formula  space group  functional  result
La8 P4 S2 Se1  C2/m, no. 12  GGA-PBEsol  volume of the unit cell (30 atoms) 827.2 Å³
KC4N3  P-1  GGA-PBEsol  cell volume V (Z = 2) 297.7 Å³
fluorite-type TiH₂  -  PET-OMat-S (machine-learned potential)  volume of the conventional unit cell (12 atoms) 86.84 Å³; volume per atom 7.236 Å³
As1 P5  Cm, no. 8  r²SCAN+D3(BJ)-ATM  unit cell volume (Z = 2) 247.9 Å³
C15 LaRh₂  -  r²SCANh  volume of the conventional unit cell (Z = 8) 444.0 Å³
C2 Pb1 Ti4 Zn1  P6̄m2, no. 187  MACE-MPA-0 (machine-learned potential)  unit-cell volume 118.3 Å³; number of atoms in the cell 8
In2PAs  Pca21  GGA-PBEsol  unit-cell volume 387.8 Å³; number of formula units Z 4
Br4 Mn1 Rb1  R3̄, no. 148  GGA-PBE  cell volume V (hexagonal axes) 1904 Å³; number of formula units Z 9
Al1 Ga2 P3  P3m1, no. 156  GGA-PBEsol  volume of the conventional unit cell 121.4 Å³; number of atoms in the cell 6
Pb1 S2  I4/mcm, no. 140  GGA-PBEsol  conventional cell volume (12 atoms) 275.0 Å³; volume per atom 22.92 Å³
Cu1 Ge3 Y3  C2/m, no. 12  r²SCAN  cell volume 586.3 Å³; number of atoms in the cell 28
As4 Ga5 In1 N1 P1  Pmm2, no. 25  SG4  unit cell volume 248.4 Å³; number of formula units Z 1